First-principles data

We ran r2SCAN on Cs2CuPdCl5 (space group P4/mmm) and found that its volume of the unit cell (Z = 1) is 247.0 Å³. We ran r2SCAN on Be3Nb2N4 (space group P-3m1) and found that its volume of the unit cell (Z = 2) is 155.0 Å³. We ran HSE06 on trigonal Li2BaSrSb2 (space group P-3m1, trigonal) and found that its volume of the unit cell is 178.8 Å³ and its number of formula units Z is 1. We ran r2SCAN+rVV10 on hexagonal PbGe3 (space group P-6m2, hexagonal) and found that its volume of the unit cell is 215.9 Å³ and its number of formula units Z is 2. We ran r2SCAN on In5GaN2Bi4 (space group C2) and found that its volume of the unit cell (24 atoms) is 648.9 Å³ and its volume per atom is 27.04 Å³. We ran r2SCAN on orthorhombic CaBi2Ta2O9 (space group Cmc2_1, orthorhombic) and found that its volume of the unit cell (Z = 4) is 749.3 Å³. We ran PBEsol on tetragonal Zr4Ag (space group I4/m, tetragonal) and found that its volume of the unit cell (10 atoms) is 207.8 Å³. We ran r2SCAN on cubic Ba3Y2Ge3O12 (space group Ia-3d, cubic) and found that its volume of the unit cell (Z = 8) is 2446 Å³. When Sr4PbTe5 (space group I4/mmm) is calculated with r2SCAN, the volume of the unit cell is 743.7 Å³ and the number of atoms in the cell is 20. We ran r2SCAN+rVV10 on triclinic In7Ta4F24 (space group P-1, triclinic) and found that its volume of the unit cell is 586.2 Å³, its number of atoms in the cell is 35 and its volume per atom is 16.75 Å³. We ran PBEsol on tetragonal In2NAs (space group P-4m2, tetragonal) and found that its volume of the unit cell (Z = 1) is 84.43 Å³. When rhombohedral BiAlO3 (space group R-3c, rhombohedral) is calculated with LDA, the volume of the unit cell (hexagonal axes) is 314.3 Å³ and the number of formula units Z is 6. We ran HSE06 on orthorhombic Ti2HfN3 (space group Immm, orthorhombic) and found that its volume of the unit cell is 121.9 Å³ and its number of atoms in the cell is 12. We ran PBEsol on Ti3CoPd2Ge3 (space group Amm2) and found that its volume of the unit cell is 263.1 Å³, its number of formula units Z is 2 and its volume per atom is 14.62 Å³. When trigonal Cd3HgS2Te2 (space group P3m1, trigonal) is calculated with r2SCAN, the volume of the unit cell is 241.6 Å³ and the number of formula units Z is 1. We ran HISS on Rb3NaH4Po4 (space group Imm2) and found that its volume of the unit cell is 779.1 Å³, its number of formula units Z is 2 and its volume per atom is 32.46 Å³.